Calculated properties

According to r2SCAN meta-GGA, Co₇Ge₃ in #12 has a plasma energy ħω_p of 4.92 eV, an rms electron group velocity at E_F of 4.61 ×10⁵ m/s, a ρ_0λ product of 12.5 ×10⁻¹⁶ Ω m², a minimum plasma frequency of 4.60 eV, a maximum plasma frequency of 5.23 eV and a resistivity × MFP along the best axis of 10.4 ×10⁻¹⁶ Ω m².
At the r2SCAN meta-GGA level, CuNiSbS4 in Imma shows an electron effective mass along c of 0.38 m₀, an electron mass parallel to the a-axis of 0.50 m₀ and an effective electron mass in the b direction of 0.74 m₀.
According to r2SCAN+rVV10, cerium(001)/O-terminated PdCoO₂(0001) has an interface spacing of 1.83 angstrom.
At the r2SCAN meta-GGA level, La₂Pd₂Cu in #12 shows a plasma energy ħω_p of 2.91 eV, an rms electron group velocity at E_F of 3.55 ×10⁵ m/s, a ρ_0λ product of 22.1 ×10⁻¹⁶ Ω m², a minimum plasma frequency of 2.24 eV, a maximum plasma frequency of 3.21 eV and a resistivity × MFP along the best axis of 18.6 ×10⁻¹⁶ Ω m².
According to r2SCAN meta-GGA, CaMgPt2Ge2 in P-3m1 has a bare conduction-electron plasma energy E_p of 5.81 eV, a minimum principal-axis bare plasma energy ħω_p,min of 3.23 eV, a lowest volume plasmon energy E_p of 15.58 eV, a −ε′/ε″ (633 nm) of 0.47, a percentage of solar radiation absorbed by an opaque slab of 41 % and a VLT (10 nm film) of 46 %.
At the r2SCAN+rVV10 level, Sr3Rh2Bi4 in C2/m shows an average net Bader charge per Sr atom of 1.36 e, an average net Bader charge per Rh atom of -0.72 e and an average net Bader charge per Bi atom of -0.66 e.
According to r2SCAN meta-GGA, the (011̄8) surface plane of Ga₂Ti₅N₃ in #166 has a surface energy per unit area of 1.99 J/m^2.
According to r2SCAN meta-GGA, Sr₇Al₁₃ in #164 has a C11 of 98.5 GPa, a C12 of 22.7 GPa, a C13 of 22.5 GPa, a C33 of 94.4 GPa, a C44 of 35.4 GPa and a C14 of -5.8 GPa.
According to r2SCAN meta-GGA, Y₅IrPd₄ in #123 has an atomic volume of 21.1 Å3/atom.
At the r2SCAN meta-GGA level, YMg₄Rh₂ in #136 shows a 400–700 nm absorption cross section per volume of a sphere in water in the small-particle limit of 19 μm²/μm³ and a 700–1350 nm absorption cross section per volume of a sphere in water in the small-particle limit of 4.8 μm²/μm³.
According to DFT (PBEsol), Hf₂RuAl₃ in #194 has an atomic volume of 16.5 Å3/atom.
According to HSE06 hybrid DFT, Ba₃AlN₃ in #12 has a calculated band-gap energy of 1.78 eV.
According to r2SCAN meta-GGA, Zr2TiNi3PdAs4 in Pm has a ρλ figure of merit along the worst transport axis of 139 ×10⁻¹⁶ Ω m².
At the r2SCAN+rVV10 shifted to the HSE06 gap level, Ag2CdGeTe4 in I-4 shows an ordinary refractive index at 589 nm of 2.79 and a RI at 589 nm (along c) of 2.67.
At the r2SCAN+rVV10 level, glassy AlSiOxNy (Al:Si = 65:35, O:N = 63:37) (remark: a learned potential made the glass; this method failed its lab check; its conductivities tend to be low) shows an Allen-Feldman thermal conductivity at 600 K of 1.69 W/m-K.
According to r2SCAN+U, MnScIrO₆ in #163 has a 1D u_rms(Mn) at 0 K of 0.036 angstrom, a 1D u_rms(Sc) at 0 K of 0.043 angstrom, a 1D u_rms(Ir) at 0 K of 0.025 angstrom and a 1D u_rms(O) at 0 K of 0.054 angstrom.